DFT results

- BeB2 (F-43m): r2SCAN magnetic moment per atom 0.0 μB/atom
- NaLaTe₄ (P4/nbm): r2SCAN magnetic moment per atom 0.0 μB/atom
- Fe₃V₂O₈ (C2/m): r2SCAN+U (remark: the magnetic order is undecided) magnetic moment per atom 0.2 μB/atom
- KGeTaO₅ (C2/c): r2SCAN magnetic moment per atom 0.0 μB/atom
- Mg5ZnAs4 (P3m1): r2SCAN+rVV10 magnetic moment per atom 0.0 μB/atom
- Cs2Ni2CrS4 (Cmcm): PBE magnetic moment per atom 0.0 μB/atom
- Hf₂AgCd (P4/nmm): r2SCAN magnetic moment per atom 0.0 μB/atom
- K2LiInSb2 (P-4m2): PBE magnetic moment per atom 0.0 μB/atom
- RhBi2 (P21/c): r2SCAN magnetic moment per atom 0.0 μB/atom
- CdZn(SeCN)4 (P1): r2SCAN magnetic moment per atom 0.0 μB/atom
- KCd₄As₃ (P4/mmm): r2SCAN magnetic moment per atom 0.0 μB/atom
- GdScSi (I4/mmm): r2SCAN magnetic moment per atom 2.7 μB/atom
- Rh2ZrGa (I4/mmm): PBE magnetic moment per atom 0.0 μB/atom
- Cs₂Ag₂GeTe₄ (Ibam): r2SCAN+rVV10 magnetic moment per atom 0.0 μB/atom
- NaAlS₂ (Pna2₁): r2SCAN+rVV10 magnetic moment per atom 0.0 μB/atom
- Ag2BeSiO4 (I-4): r2SCAN magnetic moment per atom 0.0 μB/atom
- cobalt(II) orthovanadate (Co₃V₂O₈) (C2/m): r2SCAN+U magnetic moment per atom 0.0 μB/atom
- PbMgF₆ (Fm3̄m): r2SCAN magnetic moment per atom 0.0 μB/atom
- ZnB2C8N8 (P-3m1): r2SCAN+rVV10 magnetic moment per atom 0.0 μB/atom
- Fe₂CrF₆ (P2): r2SCAN+U magnetic moment per atom 0.0 μB/atom
- Na7V2F11 (C2/m): r2SCAN+U magnetic moment per atom 0.0 μB/atom
- rock-salt YN (Fm-3m): r2SCAN magnetic moment per atom 0.0 μB/atom